AlTa4S8 [#194] was studied in r2SCAN, where its Fermi-level DOS projected onto Al 3p orbitals (per eV per Al atom) equals 0.023, its Fermi-level DOS projected onto Ta 5d orbitals (per eV per Ta atom) equals 0.60 and its Fermi-level DOS projected onto S 3p orbitals (per eV per S atom) equals 0.072.

Within r²SCAN+rVV10, Ba6Te5 [#12] is found to have a Fermi-level DOS projected onto Ba 5d orbitals (per eV per Ba atom) of 0.70, a Fermi-level DOS projected onto Te 5s orbitals (per eV per Te atom) of 0.010 and a Fermi-level DOS projected onto Te 5p orbitals (per eV per Te atom) of 0.027.

CaFeIn4 [#51] was studied in r2SCAN, where its Fermi-level DOS projected onto Ca 3d orbitals (per eV per Ca atom) equals 0.19, its Fermi-level DOS projected onto Fe 3d orbitals (per eV per Fe atom) equals 0.72, its Fermi-level DOS projected onto In 5s orbitals (per eV per In atom) equals 0.046 and its Fermi-level DOS projected onto In 5p orbitals (per eV per In atom) equals 0.16.

CaCuAl6 [#123] was studied in r2SCAN, where its Fermi-level DOS projected onto Ca 3d orbitals (per eV per Ca atom) equals 0.15, its Fermi-level DOS projected onto Cu 3d orbitals (per eV per Cu atom) equals 0.031 and its Fermi-level DOS projected onto Al 3p orbitals (per eV per Al atom) equals 0.16.

Within r²SCAN+rVV10, In4Bi3 [#148] is found to have a Fermi-level DOS projected onto In 5s orbitals (per eV per In atom) of 0.14, a Fermi-level DOS projected onto In 5p orbitals (per eV per In atom) of 0.22, a Fermi-level DOS projected onto Bi 6s orbitals (per eV per Bi atom) of 0.034 and a Fermi-level DOS projected onto Bi 6p orbitals (per eV per Bi atom) of 0.48.

Within r2SCAN, La2MgPt3P4 [#115] is found to have a Fermi-level DOS projected onto La 5d orbitals (per eV per La atom) of 0.32, a Fermi-level DOS projected onto La 4f orbitals (per eV per La atom) of 0.094, a Fermi-level DOS projected onto Pt 5d orbitals (per eV per Pt atom) of 0.25 and a Fermi-level DOS projected onto P 3p orbitals (per eV per P atom) of 0.22.

La2ScPt4Sn3 [#115] was studied in r2SCAN, where its Fermi-level DOS projected onto La 5d orbitals (per eV per La atom) equals 1.16, its Fermi-level DOS projected onto La 4f orbitals (per eV per La atom) equals 0.11, its Fermi-level DOS projected onto Sc 3d orbitals (per eV per Sc atom) equals 1.23, its Fermi-level DOS projected onto Pt 5d orbitals (per eV per Pt atom) equals 0.34, its Fermi-level DOS projected onto Sn 5s orbitals (per eV per Sn atom) equals 0.033 and its Fermi-level DOS projected onto Sn 5p orbitals (per eV per Sn atom) equals 0.53.

Within r2SCAN, Au6GaSi [#2] is found to have a Fermi-level DOS projected onto Au 5d orbitals (per eV per Au atom) of 0.10, a Fermi-level DOS projected onto Ga 4s orbitals (per eV per Ga atom) of 0.14, a Fermi-level DOS projected onto Ga 4p orbitals (per eV per Ga atom) of 0.34 and a Fermi-level DOS projected onto Si 3p orbitals (per eV per Si atom) of 0.46.

Within r2SCAN, Hf2Nb4C3As3 [#15] is found to have a Fermi-level DOS projected onto Hf 5d orbitals (per eV per Hf atom) of 0.24, a Fermi-level DOS projected onto Nb 4d orbitals (per eV per Nb atom) of 0.48, a Fermi-level DOS projected onto C 2p orbitals (per eV per C atom) of 0.067, a Fermi-level DOS projected onto As 4s orbitals (per eV per As atom) of 0.011 and a Fermi-level DOS projected onto As 4p orbitals (per eV per As atom) of 0.089.

Within r2SCAN, Zr4FeCo3 [#139] is found to have a Fermi-level DOS projected onto Zr 4d orbitals (per eV per Zr atom) of 0.56, a Fermi-level DOS projected onto Fe 3d orbitals (per eV per Fe atom) of 0.36 and a Fermi-level DOS projected onto Co 3d orbitals (per eV per Co atom) of 0.20.

Within r2SCAN, V6Ru5Pt [Cmmm] is found to have a Fermi-level DOS projected onto V 3d orbitals (per eV per V atom) of 1.23, a Fermi-level DOS projected onto Ru 4d orbitals (per eV per Ru atom) of 0.65 and a Fermi-level DOS projected onto Pt 5d orbitals (per eV per Pt atom) of 0.39.

Within r2SCAN, La2PtCu3Al4 [#115] is found to have a Fermi-level DOS projected onto La 5d orbitals (per eV per La atom) of 1.27, a Fermi-level DOS projected onto La 4f orbitals (per eV per La atom) of 0.081, a Fermi-level DOS projected onto Pt 5d orbitals (per eV per Pt atom) of 0.34, a Fermi-level DOS projected onto Cu 3d orbitals (per eV per Cu atom) of 0.14 and a Fermi-level DOS projected onto Al 3p orbitals (per eV per Al atom) of 0.61.

Mn2FeSi [I4/mmm] was studied in r2SCAN, where its Fermi-level DOS projected onto Mn 3d orbitals (per eV per Mn atom) equals 0.44, its Fermi-level DOS projected onto Fe 3d orbitals (per eV per Fe atom) equals 0.42 and its Fermi-level DOS projected onto Si 3p orbitals (per eV per Si atom) equals 0.17.

LaYAuSi3 [Fmmm] was studied in r2SCAN, where its Fermi-level DOS projected onto La 5d orbitals (per eV per La atom) equals 0.51, its Fermi-level DOS projected onto La 4f orbitals (per eV per La atom) equals 0.068, its Fermi-level DOS projected onto Y 4d orbitals (per eV per Y atom) equals 0.72, its Fermi-level DOS projected onto Au 5d orbitals (per eV per Au atom) equals 0.059 and its Fermi-level DOS projected onto Si 3p orbitals (per eV per Si atom) equals 0.089.

AmNi2GeP [#107] was studied in r2SCAN, where its Fermi-level DOS projected onto Am 6d orbitals (per eV per Am atom) equals 0.48, its Fermi-level DOS projected onto Am 5f orbitals (per eV per Am atom) equals 1.03, its Fermi-level DOS projected onto Ni 3d orbitals (per eV per Ni atom) equals 0.64, its Fermi-level DOS projected onto Ge 4s orbitals (per eV per Ge atom) equals 0.042, its Fermi-level DOS projected onto Ge 4p orbitals (per eV per Ge atom) equals 0.31 and its Fermi-level DOS projected onto P 3p orbitals (per eV per P atom) equals 0.23.

Rh2AuZn9 [#123] was studied in r2SCAN, where its Fermi-level DOS projected onto Rh 4d orbitals (per eV per Rh atom) equals 0.46, its Fermi-level DOS projected onto Au 5d orbitals (per eV per Au atom) equals 0.044 and its Fermi-level DOS projected onto Zn 3d orbitals (per eV per Zn atom) equals 0.007.

Within r2SCAN, CdMnCrS4 [#74] is found to have a Fermi-level DOS projected onto Cd 4d orbitals (per eV per Cd atom) of 0.010, a Fermi-level DOS projected onto Mn 3d orbitals (per eV per Mn atom) of 0.53, a Fermi-level DOS projected onto Cr 3d orbitals (per eV per Cr atom) of 0.085 and a Fermi-level DOS projected onto S 3p orbitals (per eV per S atom) of 0.27.

Mg4Pt3Au [#123] was studied in r2SCAN, where its Fermi-level DOS projected onto Pt 5d orbitals (per eV per Pt atom) equals 0.12 and its Fermi-level DOS projected onto Au 5d orbitals (per eV per Au atom) equals 0.052.

Li4Ba3Sb4 [#71] was studied in r²SCAN+rVV10, where its Fermi-level DOS projected onto Ba 5d orbitals (per eV per Ba atom) equals 0.076, its Fermi-level DOS projected onto Sb 5s orbitals (per eV per Sb atom) equals 0.007 and its Fermi-level DOS projected onto Sb 5p orbitals (per eV per Sb atom) equals 0.10.

Within r²SCAN+rVV10, Y5BTe2 [#55] is found to have a Fermi-level DOS projected onto Y 4d orbitals (per eV per Y atom) of 0.79, a Fermi-level DOS projected onto B 2p orbitals (per eV per B atom) of 0.19, a Fermi-level DOS projected onto Te 5s orbitals (per eV per Te atom) of 0.005 and a Fermi-level DOS projected onto Te 5p orbitals (per eV per Te atom) of 0.038.

CaY [#166] was studied in r2SCAN, where its Fermi-level DOS projected onto Ca 3d orbitals (per eV per Ca atom) equals 0.54 and its Fermi-level DOS projected onto Y 4d orbitals (per eV per Y atom) equals 0.85.

Within r2SCAN, Nb4MnPt5 [P4/mmm] is found to have a Fermi-level DOS projected onto Nb 4d orbitals (per eV per Nb atom) of 0.60, a Fermi-level DOS projected onto Mn 3d orbitals (per eV per Mn atom) of 0.15 and a Fermi-level DOS projected onto Pt 5d orbitals (per eV per Pt atom) of 0.24.

Within r2SCAN, Hf2TiCo2Si3 [#63] is found to have a Fermi-level DOS projected onto Hf 5d orbitals (per eV per Hf atom) of 0.56, a Fermi-level DOS projected onto Ti 3d orbitals (per eV per Ti atom) of 1.38, a Fermi-level DOS projected onto Co 3d orbitals (per eV per Co atom) of 0.72 and a Fermi-level DOS projected onto Si 3p orbitals (per eV per Si atom) of 0.12.

Within r²SCAN+rVV10, PuCdSb2 [#129] is found to have a Fermi-level DOS projected onto Pu 6d orbitals (per eV per Pu atom) of 0.21, a Fermi-level DOS projected onto Pu 5f orbitals (per eV per Pu atom) of 1.68, a Fermi-level DOS projected onto Cd 4d orbitals (per eV per Cd atom) of 0.005, a Fermi-level DOS projected onto Sb 5s orbitals (per eV per Sb atom) of 0.013 and a Fermi-level DOS projected onto Sb 5p orbitals (per eV per Sb atom) of 0.12.